We ran r2SCAN meta-GGA on MnFe6Pt [Pmm2, no. 25] and found that its DOS near EF (about ±0.4 eV) is 0.659 states/eV per atom, its near-EF spin polarization is -23.60 % and its maximum spin magnetic moment on a single atom is 3.004 Bohr magnetons.
We ran DFT (PBEsol) on LaPt5 [Cmmm, no. 65] and found that its DOS near EF (about ±0.4 eV) is 0.668 states/eV per atom.
We ran DFT (PBEsol) on a neutral Pd-on-Si antisite (5-fold site) in ZrPd2Si2 [Cmc21] (30-atom cell) and found that its DOS near EF (about ±0.4 eV) is 0.472 states/eV per atom.
When Cu3AsS4 [I-42m, no. 121] is calculated with vdW-DF3-opt1, the DOS near EF (about ±0.4 eV) is 0.321 states/eV per atom.
We ran r²SCAN+SOC on a Bi_Sn center in La5Ir2Sn [Fmmm, no. 69] (1 out of 4) and found that its DOS near EF (about ±0.4 eV) is 0.881 states/eV per atom.
When Y4SnPTe2 [Imma] (C2/m order with 62% unlike pairs) is calculated with r2SCAN meta-GGA, the DOS near EF (about ±0.4 eV) is 0.262 states/eV per atom and the relative energy vs. the P2/m ordering with 46% heteroatomic pairs is 74.37 meV per atom.